formula & space group & functional & result \\
\hline
Zr2BeB3 & Pmm2, #25 & r2SCAN & net moment 0.00 μB per formula unit \\
magnesium telluride & P42/mnm, #136 & r2SCAN & magnetic moment 0.00 μB/formula unit \\